Computed values

We ran r2SCAN on a (010)-oriented B33 TiNi surface (Ti termination above Ni) and found that its direction-averaged surface stress (tensile positive) is 1.5 N/m. We ran r2SCAN on the (101) surface of Tb5S7 (C2/m) (ending in S over S, S and Tb) and found that its direction-averaged surface stress (tensile positive) is 1.1 N/m.